{"formula": "Fe3 Ge2 O8", "sg": "P21/c", "xc": "r²SCAN+U", "gap slope with pressure [meV/GPa]": -10.9, "theoretical gap slope with log volume [eV]": 1.54, "theoretical least direct gap slope with log volume [eV]": 0.95, "log moment slope with log volume": 0.06, "hydrostatic bulk modulus [GPa]": 141}
{"formula": "cubic K2TeBr6", "xc": "r²SCAN + spin-orbit coupling", "valence spin splitting [meV]": 0.00, "valence spin splitting coefficient α [eV Å]": 0.00, "conduction spin splitting [meV]": 0.00, "conduction spin splitting coefficient α [eV Å]": 0.00}
{"formula": "Cu1 Fe2 Ni2 Ru1", "sg": "C2", "xc": "PBEsol", "density of states within about 0.4 eV of the Fermi level [states/eV per atom]": 1.094, "spin polarisation near the Fermi level [%]": -1.64, "largest spin moment on one atom [μB]": 2.377, "energy of mixing from Ru3Ni2Cu and Fe3Ni2Cu in the C2 structure [meV/atom]": -6.470}
{"formula": "Fe1 O8 Ru1 Sr4", "sg": "Cmmm", "case": "at 600 K", "xc": "r²SCAN+U", "cubic forces at classical thermal displacements percent of harmonic": 21, "four phonon percent of heat carrying phonons scattering": 22, "tunnelling percent of conductivity": 27}